Calculated properties

According to PBEsol+DMFT, Nb3W in Pm-3n, #223 has an electronic heat capacity coefficient of 13.952 mJ/(mol K²).

According to r²SCAN, Na2MgRhO4 in P2/m, #10 has a convex hull distance ΔE_hull of 4 meV atom⁻¹, an E_coh of 4.38 eV atom⁻¹, a total density of states (TDOS) at EF of 0.41 per eV per atom, a bare Sommerfeld coefficient of 7.76 mJ/(mol K²) and a D_calc of 4.65 g/cm³.

According to r²SCAN, CuGaTeS in I212121, #24 has a Cv(50 K) of 33.2 J/(mol K), a Cv(100 K) of 63.6 J/(mol K), a Cv(200 K) of 86.8 J/(mol K), a Cv(298 K) of 93.6 J/(mol K), a Cv(600 K) of 98.0 J/(mol K) and a Cv(1000 K) of 99.2 J/(mol K).

At the PBEsol+DMFT level, the Zr4TiC5(001) surface in I4/mmm, #139 (film thickness 11.5 Å) shows an electronic heat capacity coefficient of 3.40 mJ/(mol K²).

At the r²SCAN level, Li2U3O7(PO4)2 in I41/amd, #141 shows a Cv(50 K) of 86 J/(mol K), a Cv(100 K) of 194 J/(mol K), a Cv(200 K) of 319 J/(mol K), a Cv(298 K) of 389 J/(mol K), a Cv(600 K) of 488 J/(mol K) and a Cv(1000 K) of 524 J/(mol K).

According to PBEsol+DMFT, Ta3Co7NiAl in P3m1, #156 has an electronic heat capacity coefficient of 77.54 mJ/(mol K²).

According to r2SCAN+U, Cu2NiGeO4 in P2/m, #10 has a Cv(50 K) of 27.2 J/(mol K), a Cv(100 K) of 63.2 J/(mol K), a Cv(200 K) of 119.2 J/(mol K), a Cv(298 K) of 151.2 J/(mol K), a Cv(600 K) of 184.8 J/(mol K) and a Cv(1000 K) of 193.6 J/(mol K).

At the r2SCAN+rVV10 level, CrSBr in Pmmn, #59 shows a S_vib(50 K) of 9.6 J/(mol K), a S_vib(100 K) of 28.2 J/(mol K), a S_vib(200 K) of 62.7 J/(mol K), a S_vib(298 K) of 88.5 J/(mol K), a S_vib(600 K) of 138.0 J/(mol K) and a S_vib(1000 K) of 175.5 J/(mol K).